{"formula": "InPd", "sg": "Pm-3m", "xc": "DFT-r2SCAN", "orientation-averaged linear thermal expansion coefficient α_L(300 K) [ppm/°C]": 19.05, "Gruneisen gamma at 300 K": 3.287, "isobaric heat capacity C_p at T = 300 K [J/(mol K)]": 51.92, "298.15 K entropy [J/(mol K)]": 89.16}
{"formula": "Cu2Ti", "sg": "P6/mmm", "xc": "DFT-r2SCAN", "orientation-averaged linear thermal expansion coefficient α_L(300 K) [ppm/°C]": 11.76, "α_⊥c(300 K) [ppm/°C]": 10.19, "linear thermal expansivity along c at 300 K [ppm/°C]": 14.89, "Gruneisen gamma at 300 K": 1.720, "isobaric heat capacity C_p at T = 300 K [J/(mol K)]": 72.54, "298.15 K entropy [J/(mol K)]": 92.91}
{"formula": "Si2S3O", "sg": "C2", "xc": "PET-OMAD-S (machine-learned potential)", "orientation-averaged linear thermal expansion coefficient α_L(300 K) [ppm/°C]": 7.875, "Gruneisen gamma at 300 K": 0.408, "isobaric heat capacity C_p at T = 300 K [J/(mol K)]": 115.68, "298.15 K entropy [J/(mol K)]": 129.12}
{"formula": "GaBN2", "sg": "Cm", "xc": "DFT-PBEsol", "orientation-averaged linear thermal expansion coefficient α_L(300 K) [ppm/°C]": 3.988, "Gruneisen gamma at 300 K": 1.092, "isobaric heat capacity C_p at T = 300 K [J/(mol K)]": 57.08, "298.15 K entropy [J/(mol K)]": 41.48}
{"formula": "Sr2Br3Cl", "sg": "P-4m2", "xc": "PET-OMAD-S (machine-learned potential)", "orientation-averaged linear thermal expansion coefficient α_L(300 K) [ppm/°C]": 27.79, "Gruneisen gamma at 300 K": 2.061, "isobaric heat capacity C_p at T = 300 K [J/(mol K)]": 154.20, "298.15 K entropy [J/(mol K)]": 275.28}
{"formula": "Ti2NbIr9", "sg": "P-3m1", "xc": "DFT-r2SCAN", "orientation-averaged linear thermal expansion coefficient α_L(300 K) [ppm/°C]": 6.434, "Gruneisen gamma at 300 K": 2.311, "isobaric heat capacity C_p at T = 300 K [J/(mol K)]": 291.7, "298.15 K entropy [J/(mol K)]": 396.4}
{"formula": "Ca4H7F", "sg": "P-43m", "xc": "DFT-r2SCAN", "orientation-averaged linear thermal expansion coefficient α_L(300 K) [ppm/°C]": 13.46, "Gruneisen gamma at 300 K": 1.192, "isobaric heat capacity C_p at T = 300 K [J/(mol K)]": 166.3, "298.15 K entropy [J/(mol K)]": 156.6}
{"formula": "CsCl-type PtSc", "xc": "DFT-PBEsol", "orientation-averaged linear thermal expansion coefficient α_L(300 K) [ppm/°C]": 14.15, "Gruneisen gamma at 300 K": 2.787, "isobaric heat capacity C_p at T = 300 K [J/(mol K)]": 50.24, "298.15 K entropy [J/(mol K)]": 86.68}
{"formula": "zircon-type ScVO4", "sg": "I41/amd", "xc": "DFT-r2SCAN", "orientation-averaged linear thermal expansion coefficient α_L(300 K) [ppm/°C]": 5.276, "Gruneisen gamma at 300 K": 1.006, "isobaric heat capacity C_p at T = 300 K [J/(mol K)]": 109.80, "298.15 K entropy [J/(mol K)]": 107.40, "expt.": "linear thermal expansion coefficient = 12.95 10⁻⁶/K (zircon, along c, 293 to 1473 K, high-temperature XRD)"}
{"formula": "rubidium silanide (RbSiH3)", "sg": "P2_1/m", "xc": "DFT-r2SCAN", "remark": "doubtful", "orientation-averaged linear thermal expansion coefficient α_L(300 K) [ppm/°C]": 56.92, "Gruneisen gamma at 300 K": 1.521, "isobaric heat capacity C_p at T = 300 K [J/(mol K)]": 79.55, "298.15 K entropy [J/(mol K)]": 110.50}
{"formula": "Ni2HfSi2", "sg": "Fmmm", "xc": "PET-OMAD-S (machine-learned potential)", "orientation-averaged linear thermal expansion coefficient α_L(300 K) [ppm/°C]": 9.056, "Gruneisen gamma at 300 K": 1.743, "isobaric heat capacity C_p at T = 300 K [J/(mol K)]": 110.45, "298.15 K entropy [J/(mol K)]": 131.90}
{"formula": "AlPd", "sg": "R-3m", "xc": "DFT-PBEsol", "orientation-averaged linear thermal expansion coefficient α_L(300 K) [ppm/°C]": 13.31, "Gruneisen gamma at 300 K": 2.490, "isobaric heat capacity C_p at T = 300 K [J/(mol K)]": 48.04, "298.15 K entropy [J/(mol K)]": 65.90}